Computed values

B2 O6 Ti1 Zn1 (space group P21/c, no. 14), H at an interstitial site / r2SCAN with HSE06 band edges (remark: further charges may be stable) / luminescence band width at room temperature for capture of a hole by the defect with charge 0: 0.70 eV